DFT results

La3AlO (Pm-3m) | r2SCAN+rVV10, harmonic, at constant volume | harmonic heat capacity C<sub>V</sub> at 298 K (r2SCAN): 116.5 J/(mol K)
PdGeF<sub>6</sub> (R-3) | r2SCAN | phonon contribution to the entropy (T = 50 K): 14.4 J/(mol K) | phonon contribution to the entropy (T = 100 K): 49.6 J/(mol K) | phonon contribution to the entropy (T = 200 K): 121.6 J/(mol K) | phonon contribution to the entropy (T = 298 K): 180.8 J/(mol K) | phonon contribution to the entropy (T = 600 K): 304.0 J/(mol K) | phonon contribution to the entropy (T = 1000 K): 402.4 J/(mol K)
SrPdP (I4<sub>1</sub>md) | PBEsol+DMFT | electronic specific heat coefficient: 2.931 mJ/(mol K²)
IrPt<sub>2</sub>Au (R-3m) | r2SCAN | ΔE<sub>hull</sub>: 84 meV per atom | atomisation energy per atom: 5.39 eV per atom | total density of states (TDOS) at E<sub>F</sub>: 0.97 per eV per atom | bare linear specific-heat coefficient γ<sub>b</sub>: 9.16 mJ/(mol K²) | density: 20.84 g/cm^3 | energy of formation including the spin-orbit interaction: 0.075 eV per atom
TiPdGe (P-62m) | PBEsol+DMFT | electronic specific heat coefficient: 2.697 mJ/(mol K²)
PdRu<sub>6</sub>Sn<sub>4</sub> (P3m1), at 9 GPa | PBEsol+DMFT | electronic specific heat coefficient: 38.40 mJ/(mol K²)
Ni<sub>3</sub>AuSn<sub>6</sub> (C2/m) | PBEsol+DMFT | electronic specific heat coefficient: 10.06 mJ/(mol K²)
LaMgAg<sub>2</sub>Al<sub>2</sub> (P-3m1) | r2SCAN | ΔE<sub>hull</sub>: 69 meV per atom | atomisation energy per atom: 3.41 eV per atom | total density of states (TDOS) at E<sub>F</sub>: 0.57 per eV per atom | bare linear specific-heat coefficient γ<sub>b</sub>: 8.10 mJ/(mol K²) | density: 5.55 g/cm^3
VSn<sub>4</sub> (I-42m), +2% uniaxial strain along [100], other dimensions held | PBEsol+DMFT | electronic specific heat coefficient: 16.630 mJ/(mol K²)
keithconnite (Pd<sub>20</sub>Te<sub>7</sub>) | r2SCAN, harmonic | entropy of lattice vibrations at 298 K at the r2SCAN level: 1188 J/(mol K) | r2SCAN maximum zone-center phonon frequency without the nonanalytic correction: 184 1/cm | r2SCAN most negative phonon frequency (0 if no imaginary modes): 0 1/cm | lowest optical phonon frequency ω<sub>opt</sub>(Γ) in r2SCAN (< 0 if imaginary): 24 1/cm | average phonon frequency (r2SCAN): 109 1/cm | phonon zero-point energy computed with the r2SCAN functional: 20.3 meV per atom
La<sub>5</sub>YAu<sub>6</sub> (Immm) | r2SCAN | ΔE<sub>hull</sub>: 64 meV per atom | atomisation energy per atom: 4.54 eV per atom | total density of states (TDOS) at E<sub>F</sub>: 0.72 per eV per atom | bare linear specific-heat coefficient γ<sub>b</sub>: 20.3 mJ/(mol K²) | density: 10.41 g/cm^3 | energy of formation including the spin-orbit interaction: -0.866 eV per atom
BaCa2In6O12 (P-6) | r2SCAN | heat capacity C<sub>v</sub> at 50 K: 69 J/(mol K) | heat capacity C<sub>v</sub> at 100 K: 189 J/(mol K) | heat capacity C<sub>v</sub> at 200 K: 353 J/(mol K) | heat capacity C<sub>v</sub> at 298 K: 428 J/(mol K) | heat capacity C<sub>v</sub> at 600 K: 496 J/(mol K) | heat capacity C<sub>v</sub> at 1000 K: 514 J/(mol K)
rock-salt BaO | PET-OMAD-S (machine-learned potential) | isotropically averaged linear thermal expansion coefficient (TEC) at room temperature: 17.89 10⁻⁶/K | overall Grueneisen parameter (T = 300 K): 2.072 | C<sub>p</sub> at room temperature: 48.72 J/(mol K) | entropy at 298.15 K: 74.96 J/(mol K) [experiment: linear thermal expansion coefficient = 12.8 10⁻⁶/K, Grüneisen parameter = 1.56, heat capacity = 47.3 J/(mol K) (298.15 K), standard entropy = 70.2 J/(mol K) (298 K)]
Pd<sub>9</sub>AuGa<sub>2</sub> (P4/mmm) | r2SCAN | ΔE<sub>hull</sub>: 36 meV per atom | atomisation energy per atom: 4.16 eV per atom | total density of states (TDOS) at E<sub>F</sub>: 0.73 per eV per atom | bare linear specific-heat coefficient γ<sub>b</sub>: 20.5 mJ/(mol K²) | density: 11.99 g/cm^3 | energy of formation including the spin-orbit interaction: -0.328 eV per atom
TaCo6Ti5 (Cmmm), at 20 GPa | PBEsol+DMFT | electronic specific heat coefficient: 47.52 mJ/(mol K²)
SrNbSb<sub>2</sub> (R-3m) | PBEsol+DMFT | electronic specific heat coefficient: 11.484 mJ/(mol K²)